Computed values

r2SCAN+rVV10 run on melt-quenched amorphous Zr0.52Ba0.33Hf0.15O1.67 (remark: a learned potential made the glass) finished: ion-clamped dielectric constant = 3.97, static relative permittivity = 17.9
r2SCAN run on Ni7Ga3 (C2/m) finished: per-atom electron population of the occupied Ni(3d) states = 8.9, occupied Ni 3d band center relative to the Fermi level = -1.88 eV, per-atom electron population of the occupied Ga(4s) states = 1.2, occupied Ga 4s band center relative to the Fermi level = -7.54 eV, per-atom electron population of the occupied Ga(4p) states = 2.5, occupied Ga 4p band center relative to the Fermi level = -4.35 eV
r2SCAN+rVV10 shifted to the HSE06 gap run on Ba2Br3Cl (#224) finished: direct absorption edge (α = 10 μm⁻¹) = 6.48 eV, coefficient of direct absorption for 589 nm light = 0.00 per μm, theoretical maximum power conversion efficiency of a 0.5 μm thick solar cell from direct absorption = 0.0 %
r2SCAN run on Ca2MgMoN4 (#31) finished: average LO phonon energy = 70 meV